Simulation summary

With r²SCAN+U+rVV10, we obtain for MoBaTl2Br8 (No. 10) a magnetic polarization J of 0.057 T and a spin polarization of the density of states at the Fermi level of 90 %. Calculations on EuGe2O5 (No. 15) with DFT-r2SCAN yield a magnetic polarization J of 0.83 T and a spin polarization of the density of states at the Fermi level of 91 %. With DFT-r2SCAN, we obtain for AmCuOS (No. 129) a magnetic polarization J of 1.10 T and a spin polarization of the density of states at the Fermi level of 100 %. With DFT-r2SCAN, we obtain for ZnNi5 (No. 59) a magnetic polarization J of 0.46 T and a spin polarization of the density of states at the Fermi level of -68 %. Calculations on CaCu3Ga2Sb2O12 (Pn-3) with DFT-r2SCAN yield a magnetic polarization J of 0.17 T. Calculations on RuV3Zr2 (No. 166) with DFT-r2SCAN yield a magnetic polarization J of 0.010 T and a spin polarization of the density of states at the Fermi level of -9 %. Calculations on RuMnZrHf (No. 99) with DFT-r2SCAN yield a magnetic polarization J of 0.32 T and a spin polarization of the density of states at the Fermi level of -32 %. With r²SCAN+rVV10, we obtain for PuAg3Br8 (No. 166) a magnetic polarization J of 0.10 T and a spin polarization of the density of states at the Fermi level of 94 %. With r²SCAN+rVV10, we obtain for Sn2UF8 (No. 12) a magnetic polarization J of 0.15 T. With r²SCAN+U+rVV10, we obtain for VMgCsI6 (No. 5) a magnetic polarization J of 0.059 T. With DFT-r2SCAN, we obtain for Mn2Tl2AsS6 (No. 12) a magnetic polarization J of 0.33 T and a spin polarization of the density of states at the Fermi level of 100 %. Calculations on Cu3Na4CsCl12 (No. 204) with r²SCAN+rVV10 yield a magnetic polarization J of 0.017 T and a spin polarization of the density of states at the Fermi level of 33 %. With DFT-r2SCAN, we obtain for PaMnAsO (P4/nmm) a magnetic polarization J of 0.54 T and a spin polarization of the density of states at the Fermi level of -93 %. Calculations on Rh4FeSi2 (No. 166) with DFT-r2SCAN yield a magnetic polarization J of 0.52 T and a spin polarization of the density of states at the Fermi level of 2 %. Calculations on K2Zn3AcF12 (R-3m) with DFT-r2SCAN yield a magnetic polarization J of 0.043 T and a spin polarization of the density of states at the Fermi level of -100 %. Calculations on NpGaCl4 (No. 166) with r²SCAN+rVV10 yield a magnetic polarization J of 0.28 T. Calculations on Np2MnNa3Se6 (No. 12) with r²SCAN+rVV10 yield a magnetic polarization J of 0.47 T. With DFT-r2SCAN, we obtain for AlMgAg2S4 (No. 82) a magnetic polarization J of 0.062 T and a spin polarization of the density of states at the Fermi level of -33 %. Calculations on PdNi3Cr (No. 2) with DFT-r2SCAN yield a magnetic polarization J of 0.32 T and a spin polarization of the density of states at the Fermi level of -40 %. With DFT-r2SCAN, we obtain for Sc2Gd3S7 (No. 8) a magnetic polarization J of 0.31 T and a spin polarization of the density of states at the Fermi level of -7 %. With DFT-r2SCAN, we obtain for Pt2Ni5 (No. 15) a magnetic polarization J of 0.64 T and a spin polarization of the density of states at the Fermi level of -72 %. Calculations on Nb4AuP2S20 (No. 15) with r²SCAN+rVV10 yield a magnetic polarization J of 0.019 T and a spin polarization of the density of states at the Fermi level of -99 %. Calculations on Tl4MnSc3Se8 (R-3m) with r²SCAN+rVV10 yield a magnetic polarization J of 0.13 T and a spin polarization of the density of states at the Fermi level of 72 %. Calculations on Np2LiNa3Te6 (No. 12) with r²SCAN+rVV10 yield a magnetic polarization J of 0.19 T. With DFT-r2SCAN, we obtain for AgPd14Ni (No. 38) a magnetic polarization J of 0.30 T and a spin polarization of the density of states at the Fermi level of -69 %. Calculations on Cu3Pd12Co (No. 123) with DFT-r2SCAN yield a magnetic polarization J of 0.22 T and a spin polarization of the density of states at the Fermi level of -25 %. With r²SCAN+U, we obtain for Mo4Y3LaO14 (No. 2) a magnetic polarization J of 0.33 T. With DFT-r2SCAN, we obtain for ScMnCo4 (F-43m) a magnetic polarization J of 1.48 T and a spin polarization of the density of states at the Fermi level of -77 %. Calculations on CsTl2UBr6 (P21/c) with r²SCAN+U yield a magnetic polarization J of 0.085 T. With r²SCAN+U, we obtain for FeAg2K3F9 (No. 12) a magnetic polarization J of 0.20 T and a spin polarization of the density of states at the Fermi level of 100 %. Calculations on GaY4S2 (No. 63) with DFT-r2SCAN yield a magnetic polarization J of 0.015 T and a spin polarization of the density of states at the Fermi level of 3 %. With r²SCAN+rVV10, we obtain for ZrU2S6 (No. 12) a magnetic polarization J of 0.20 T.